Computed values

crystal & symmetry & case & method & result \\
\hline
BaGeO$_{6}$Te & P312 & - & DFT-r2SCAN & electrons per atom (filled shells, Ba 5p) 5.9; band centre from the valence band top (filled shells, Ba 5p) -9.59 eV; electrons per atom (filled shells, Ge 4s) 0.6; band centre from the valence band top (filled shells, Ge 4s) -6.94 eV; electrons per atom (filled shells, Ge 4p) 0.9; band centre from the valence band top (filled shells, Ge 4p) -3.87 eV \\
Mn5Si3-type Zr5Si3 & P63/mcm & - & phonons alone in r²SCAN, at 300 K & mean free path of electrons at 300 K in r2SCAN, with any correction for spin-orbit coupling 7.0 nm; phonon-limited resistivity at 300 K 38.58 μΩ cm \\
C$_{6}$N$_{6}$Na$_{2}$Pt & P-31m & (0001) plane strained biaxially by +1% & DFT-PBEsol & electron effective mass 3.31 m_e \\
Ba$_{6}$CuIr & R-3 & - & DFT-r2SCAN & elastic constant (C11) 21.4 GPa; elastic constant (C12) 6.5 GPa; elastic constant (C13) 6.5 GPa; elastic constant (C33) 27.6 GPa; elastic constant (C44) 5.7 GPa; elastic constant (C14) -1.7 GPa \\